Simulation summary

| Formula | Symmetry | Method | Remark | Result |
|---|---|---|---|---|
| Mn2NiIn3 | No. 123 | DFT-r2SCAN | another spin order may be lower | magnetic moment 6.80 μB/formula unit |
| Zr2Co2Zn | No. 127 | DFT-r2SCAN | - | magnetic moment 0.00 μB per formula unit |
| K2MnCl2F4 | I4/mmm | r2SCAN+U+rVV10 | the magnetic order is undecided | magnetic moment 0.00 μB/formula unit |
| CaAsP2 | No. 2 | DFT-HSE06 | - | magnetic moment 0.00 μB per formula unit |
| La3Si2I2 | Immm | r2SCAN+rVV10 | - | total magnetic moment per formula unit 0.00 μB |
| Mg2HfTi2CN4 | No. 12 | DFT-r2SCAN | - | magnetic moment per formula unit 0.00 μB |
| Ba4Ge4H | No. 59 | r2SCAN+rVV10 | - | net moment 0.00 μB/formula unit |
| AlGe2AsO8 | No. 65 | r2SCAN+rVV10 | - | magnetic moment per formula unit 0.00 μB |
| CoRu3Ag6Cu6 | No. 6 | HSE12 | another spin order may be lower | magnetic moment per formula unit 6.94 μB |
| Fe3Ge | Pm-3m | DFT-PBEsol | - | net moment per formula unit 6.27 μB |
| RbBeVSe3 | Cmcm | DFT-r2SCAN | - | total spin moment per formula unit 0.00 μB |
| ZrGeO4 | No. 88 | HSEsol | - | total magnetic moment 0.00 μB per formula unit |